{"compound": "corundum-type Mg4Ta2O9", "space_group": "P-3c1", "system": "Mg on Ta's site", "method": "HSE06 hybrid DFT", "remark": "further charges may be stable", "zero-phonon line energy E_ZPL for capture of an electron by the defect with charge -2 [eV]": 3.64, "Franck–Condon shift for electron capture at charge -2 [eV]": 1.26, "average phonon energy for electron capture in charge state -2 [meV]": 61, "lower bound on the Huang–Rhys factor S for electron capture in charge state -2": 20.7, "classical electron capture barrier ΔEb (initial charge -2) [eV]": 1.12, "peak emission energy Eem for electron capture at charge -2 (if radiative) [eV]": 2.38}
{"compound": "CsAu₂F₇", "space_group": "No. 15", "system": "substitutional S on the F site (S_F), 4e site (0, 0.68, 0.25)", "method": "r²SCAN with HSE06 band edges", "zero-phonon line for hole capture in charge state -1 [eV]": 3.22, "lattice relaxation energy for hole capture by the -1 charge state [eV]": 0.49, "average vibrational quantum for hole capture by a center of charge -1 [meV]": 38, "HR factor S, lower limit (h⁺ capture, charge state -1)": 13.0, "classical barrier for nonradiative hole capture in charge state -1 [eV]": 3.78, "emission peak energy for radiative hole capture in charge state -1 [eV]": 2.73}